DFT results

Crystal & Symmetry & Method & E above hull [meV per atom] & Energy of cohesion [eV/atom] & DOS at the Fermi level [per eV per atom] & Bare electronic specific heat coefficient γ [mJ/(mol K²)] & D_calc [g/cm³] & ΔH_f (incl. SOC) [eV/atom] \\
\hline
Ba6RhS2I3 & C2/m & r2SCAN+rVV10 & 12 & 4.16 & 0.43 & 12.1 & 4.99 & -1.677 \\